Compound	Space group	Method	Result
CoPdSi	F-43m	SOGGA	unit cell volume (Z = 4) 159.4 Å³; volume per atom 13.28 Å³
Ga4V2O9	C2/m	HSE06	cell volume V 644.4 Å³; number of atoms in the cell 60
Mo26Sb	R-3m	r2SCAN	cell volume V (hexagonal axes) 1295 Å³; number of atoms in the cell 81
Li6YBi3	P-3m1	r2SCAN	unit cell volume (10 atoms) 215.8 Å³
La4Cu2ZnMoO12	C2/m	r²SCAN+U	conventional cell volume (Z = 4) 1202 Å³
CsTlClF2	Imm2	r²SCAN+D3(BJ)	unit-cell volume 509.5 Å³; number of atoms in the cell 20
VHf2S3Se3	P3m1	rVV10	volume of the conventional unit cell 204.7 Å³; number of atoms in the cell 9
Mn4Ru8SbAs3	Pm-3m	PBEsol	unit cell volume 217.3 Å³; number of formula units Z 1; volume per atom 13.58 Å³
vanadium dioxide (VO2)	Pmn2_1	r²SCAN+U	volume of the unit cell 59.22 Å³; number of atoms in the cell 6; volume per atom 9.870 Å³
TiWN3	Cm	r2SCAN	volume of the unit cell (90 atoms) 895.5 Å³
EuIn2Si2	P4mm	PET-OMat-S (machine-learned potential)	unit cell volume 146.0 Å³; number of atoms in the cell 5
CsCaScTe3	Cmcm	PBE	unit cell volume (24 atoms) 960.2 Å³